First-principles data

With r2SCAN meta-GGA, we obtain for Pd8Pt11Zn5 intermetallic in P4/mmm a formation energy with respect to competing phases of 16 meV per atom and a N(EF) of 0.83 per eV per atom. Calculations on RuO2 in P42/mnm (+1% uniaxial strain along [001], other dimensions held) with SevenNet-l3i5 (machine-learned potential) yield a strain energy per atom of 1.592 meV per atom and a uniaxial stress (+ tensile, − compressive) of 4.712 GPa. Calculations on Ba2Sr2As2O in I4/mmm with r2SCAN, of the electrons alone, at long wavelengths yield a refraction index of 2.677 and an optical anisotropy Δn of 0.173. With r2SCAN+U, we obtain for IrO(OH) in Pmn21 a formation energy of -0.89 eV per atom. Calculations on the lithium magnesium titanium oxide Li2MgTi2O6 in C2/m with r2SCAN meta-GGA yield a magnetization M of 0.00 μB/atom. Calculations on LiAgO2 in I4122 with r2SCAN+rVV10 yield a crystal density of 5.34 g/cm^3, a formation energy with respect to competing phases of 27 meV per atom and an E_coh per atom of 3.51 eV per atom. Calculations on Ti6Sb2N in P-3m1 with r2SCAN meta-GGA yield a V/N of 16.0 Å3/atom. With r2SCAN meta-GGA, we obtain for the gallium hafnium niobium oxide GaHf2NbO8 in I-4 a formation energy of -3.17 eV per atom. Calculations on the cesium thallium selenide CsTlSe in P63mc with DFT (PBE) yield a magnetization M of 0.00 μB/atom. With HSE06 hybrid DFT, we obtain for the sodium thallium chloride NaTlCl4 in P21/c a theoretical smallest direct gap of 2.97 eV. Calculations on the rubidium silver rhodium iodide Rb2AgRhI6 in P-3m1 with DFT (PBEsol) yield a crystal density of 4.99 g/cm^3. With r2SCAN meta-GGA, we obtain for AgBiSCl2 in Cmcm a highest ²⁰⁹Bi NQR frequency of 75.2 MHz. Calculations on SrZn2Sb2 in P-3m1 with WC yield an electronic density of states near the Fermi level (within about 0.2 eV) of 0.041 states/eV per atom. Calculations on RbRu(CN)3 in Fm-3m with r2SCAN+rVV10 yield a crystal density of 3.17 g/cm^3, a formation energy with respect to competing phases of 5 meV per atom and an E_coh per atom of 5.83 eV per atom. Calculations on ZnAlSbS in R3m with r2SCAN+rVV10 with independent particles and HSE06's gap, at long wavelengths yield an independent-particle birefringence Δn in the long-wavelength limit of 0.024 and a zero-frequency IPA refractive index n(0) of 2.74. Calculations on the cadmium vanadium bismuth oxide CdVBiO6 in P-1 (lattice parameters set to CdTaVO6 values) with PBE+U yield a theoretical minimum vertical band gap of 0.490 eV.